DFT results

Within r2SCAN+rVV10, CsPdPaTe3 (P21/m) is found to have a distance to the convex hull of 9 meV atom⁻¹, a cohesive energy (E_coh) of 4.28 eV atom⁻¹, a density ρ of 6.70 g/cm^3 and a DFT+SOC formation energy of -1.029 eV atom⁻¹. AgPd2Se3 (P-3m1, #164) was studied in DFT (r2SCAN), where its ε2^inter(0.5 eV) equals 35, its ε2^inter(0.75 eV) equals 29, its ε2^inter(1 eV) equals 18, its ε2^inter(1.25 eV) equals 17, its ε2^inter(1.5 eV) equals 22 and its ε2^inter(2 eV) equals 26. Rb2MgU2Se6 (C2/m, #12) was studied in r2SCAN+rVV10, where its minimum magnesium–selenium bond distance d_min equals 2.80 Å, its minimum uranium–selenium bond distance d_min equals 2.83 Å and its minimum rubidium–selenium bond distance d_min equals 3.42 Å. Within DFT (r2SCAN), AgOF(11-1) (P-1, #2) (AgOF termination above AgOF, from the bulk band edges) is found to have an E_vac − E_VBM of 5.56 eV.